Computed values

Conduction electrons in monoclinic MgGe2O5 (C2/c, No. 15) was studied in r²SCAN + spin-orbit coupling, where its thermoelectric power (TEP) at 900 K with doping of 1e+18 per cubic centimetre equals -493 μV K⁻¹, its thermoelectric power (TEP) at 900 K with doping of 1e+19 per cubic centimetre equals -297 μV K⁻¹ and its thermoelectric power (TEP) at 900 K with doping of 1e+20 per cubic centimetre equals -124 μV K⁻¹.
Within r2SCAN meta-GGA, CdPdF6 (R-3) is found to have a frequency of the highest phonon mode of 653 cm⁻¹, a highest LO phonon frequency at Γ of 649 cm⁻¹, an average phonon frequency of 287 cm⁻¹, a Debye temperature ΘD based on the mean phonon frequency ⟨ω⟩ of 551 K, a max. phononic bandgap width of 204 cm⁻¹ and a zero-point energy (ZPE) of 53.4 meV per atom.
Within r2SCAN meta-GGA, tetragonal La2Pt3AgGe4 (P-4m2, No. 115) is found to have a worst-axis ρ0λ of 24.9 ×10⁻¹⁶ Ω m².
Within HSE06 hybrid DFT, Al on Si's site next to Hf on Si's site in β-Si3N4 (P63/m) (remark: some electrons of Al_Si–Hf_Si(-3) may be the host's own; shallow levels aren't counted) is found to have a minimum stable charge of -3 e.
Within r2SCAN meta-GGA, SrV2PdSe8 (P-3) is found to have a lowest ω_opt(Γ) (< 0 if imaginary) of 20.35 cm⁻¹.
tetragonal Bi2Sb4O8BrCl (I4/mmm, No. 139) was studied in HSE06 hybrid DFT (remark: doubtful: it includes the strain energy of another functional's geometry), where its enthalpy of formation equals -1.16 eV per atom.
cubic TiVWMo (F-43m, No. 216) was studied in r2SCAN meta-GGA, where its Fermi-level DOS projected onto Ti 3d orbitals (per eV per Ti atom) equals 0.83, its Fermi-level DOS projected onto V 3d orbitals (per eV per V atom) equals 0.95, its Fermi-level DOS projected onto W 5d orbitals (per eV per W atom) equals 0.43 and its Fermi-level DOS projected onto Mo 4d orbitals (per eV per Mo atom) equals 0.49.
LiPuO4 (P21/c) was studied in r2SCAN meta-GGA, where its enthalpy of formation equals -2.37 eV per atom.
Bi(0001) bonded to CaF2(111) (fluorite type) was studied in r²SCAN+rVV10 with HSE06 band edges, where its electron barrier height equals 3.90 eV.
trigonal TlCaVCl6 (P312, No. 149) was studied in r²SCAN+U+rVV10, where its V/N equals 29.0 Å³/atom.
Within DD-RSH-CAM with spin-orbit coupling, lanthanum hafnate pyrochlore is found to have a calculated Eg of 7.12 eV. In the lab, La2Hf2O7 (Fd-3m) shows a band gap of 5.6 eV (film, photoconductivity).
Within r2SCAN meta-GGA, tetragonal AgZn8 (I4/mmm, No. 139) is found to have a lightness in the CIE L*a*b* color space of 95, an a* of -2, a color parameter b* of 6 and a C* value in CIELAB color space of 6.